[DFT (PBEsol)] trigonal Rb6OTe2 (space group P-3m1): elastic stiffness constant C33 = 26.12 GPa, elastic stiffness constant C44 = 8.42 GPa, Poisson's ratio νH in the Hill approximation = 0.253, polycrystalline longitudinal sound velocity = 2.659 km s⁻¹, shear sound speed (polycrystalline) = 1.529 km s⁻¹, elastic-constant Debye temperature TD = 152.9 K
[r2SCAN+rVV10 with HSE06 band edges] NaInSnS4 (space group I-4), In on Na's site (remark: further charges may be stable): ZPL of the conduction-band-to-defect transition (initial charge state +2) = 1.59 eV, lattice relaxation energy for electron capture by the +2 charge state = 0.54 eV, average phonon energy ⟨ħω⟩ for electron trapping at a defect of charge +2 = 23 meV, classical activation energy for non-radiative electron capture by a centre of charge +2 = 0.50 eV, PL band maximum ħω_max for radiative capture of a CBM electron in charge state +2 = 1.05 eV, PL band width W(300 K) for electron capture by the +2 state = 0.41 eV